{"formula": "CuGaMgS4Zn", "sg": "I-4", "xc": "PBE", "conventional cell volume [Å³]": 328.1, "number of formula units Z": 2}
{"formula": "InSnTe", "sg": "R-3m", "xc": "vdW-DF3-opt2", "conventional cell volume (hexagonal axes, 18 atoms) [Å³]": 653.0}
{"formula": "LiInO2", "sg": "P-6m2", "xc": "PBE", "conventional cell volume [Å³]": 50.95, "number of formula units Z": 1}
{"formula": "SeTeW", "sg": "Pmmn", "xc": "rVV10", "conventional cell volume [Å³]": 290.3, "number of atoms in the cell": 12}
{"formula": "GaAl3AsSb3", "sg": "R3m", "xc": "HSE06", "conventional cell volume (hexagonal axes) [Å³]": 662.2, "number of formula units Z": 3}
{"formula": "KTaS3", "sg": "P21/m", "xc": "r2SCAN+rVV10", "conventional cell volume [Å³]": 260.8, "number of atoms in the cell": 10}
{"formula": "CoKO2", "sg": "P4/nmm", "xc": "PBE", "conventional cell volume [Å³]": 117.3, "number of atoms in the cell": 8}
{"formula": "Ca3AsP", "sg": "Ibca", "xc": "r²SCAN", "conventional cell volume (80 atoms) [Å³]": 2494, "volume per atom [Å³]": 31.18}
{"formula": "KNO2", "sg": "P21/c", "xc": "r²SCAN", "conventional cell volume (16 atoms) [Å³]": 281.6}
{"formula": "Al2La2O7Sr", "sg": "I4mm", "xc": "HSE06", "conventional cell volume (Z = 2) [Å³]": 284.2, "volume per atom [Å³]": 11.84}
{"formula": "Cd6O8Ti", "sg": "Fm-3m", "xc": "LDA+U", "conventional cell volume (60 atoms) [Å³]": 772.3, "volume per atom [Å³]": 12.87}
{"formula": "CrNiSe2", "sg": "P-31m", "xc": "r²SCAN", "remark": "not the ground state; doubtful", "conventional cell volume (Z = 3) [Å³]": 209.0, "volume per atom [Å³]": 17.42}
{"formula": "pyrite-type ruthenium dioxide", "xc": "PBEsol", "conventional cell volume [Å³]": 111.7, "number of formula units Z": 4}
{"formula": "C6H4ClAs3", "sg": "P-1", "xc": "rVV10", "conventional cell volume (Z = 2) [Å³]": 416.4}
{"formula": "NbRu2Al", "sg": "Fm-3m", "xc": "PBEsol", "conventional cell volume [Å³]": 229.6, "number of formula units Z": 4}
{"formula": "Al4As3Ga2N3", "sg": "P3m1", "xc": "r2SCAN+rVV10+SOC", "conventional cell volume [Å³]": 193.1, "number of atoms in the cell": 12, "volume per atom [Å³]": 16.09}
{"formula": "Hg3Se2Te", "sg": "P-3m1", "xc": "WC", "conventional cell volume [Å³]": 141.9, "number of formula units Z": 1}
{"formula": "Be2CaMg4N6Sr2", "sg": "Cm", "xc": "HSEsol", "conventional cell volume [Å³]": 409.2, "number of formula units Z": 2}
{"formula": "InGa2", "sg": "I41/amd", "xc": "r²SCAN", "conventional cell volume (12 atoms) [Å³]": 252.8}
{"formula": "Al4CoCu", "sg": "I422", "xc": "LDA", "conventional cell volume (12 atoms) [Å³]": 162.4}
{"formula": "C3GeSi4", "sg": "P6_3mc", "xc": "PET-OMat-S (machine-learned potential)", "conventional cell volume [Å³]": 205.1, "number of atoms in the cell": 16}
{"formula": "Ag6CdMg5", "sg": "C2/m", "xc": "PBEsol", "conventional cell volume [Å³]": 425.2, "number of atoms in the cell": 24}
{"formula": "ordered Ge1.5Si1.5N4", "sg": "R-3m", "xc": "SevenNet-0 (machine-learned potential)", "conventional cell volume (hexagonal axes, 42 atoms) [Å³]": 392.0}
{"formula": "Br4I3Ir3Te", "sg": "P3m1", "xc": "r²SCAN", "conventional cell volume (11 atoms) [Å³]": 331.5}
{"formula": "sodium sulfite (Na2SO3)", "sg": "P-3", "xc": "MS2", "conventional cell volume (12 atoms) [Å³]": 155.6}
{"formula": "HSn", "sg": "P4_2/mmc", "xc": "PBE+rVV10L", "conventional cell volume [Å³]": 66.03, "number of atoms in the cell": 4}
{"formula": "GePd4Pt2Si2", "sg": "Amm2", "xc": "SevenNet-l3i5 (machine-learned potential)", "conventional cell volume (Z = 2) [Å³]": 270.6}
{"formula": "Fe4Pt", "sg": "R-3m", "xc": "PBE", "conventional cell volume (hexagonal axes) [Å³]": 192.2, "number of formula units Z": 3}
{"formula": "TlAgF6", "sg": "R-3", "xc": "r²SCAN", "conventional cell volume (hexagonal axes, Z = 3) [Å³]": 346.1, "volume per atom [Å³]": 14.42}
{"formula": "rock-salt germanium carbide", "sg": "Fm-3m", "xc": "PBE", "conventional cell volume [Å³]": 84.52, "number of atoms in the cell": 8, "volume per atom [Å³]": 10.56}
{"formula": "BePb11Sn4Te16", "sg": "P1", "xc": "HSEsol", "conventional cell volume (32 atoms) [Å³]": 1049}
{"formula": "ordered Sc0.25Ga0.5Al0.25N", "sg": "P3m1", "xc": "PBEsol", "conventional cell volume (8 atoms) [Å³]": 94.69}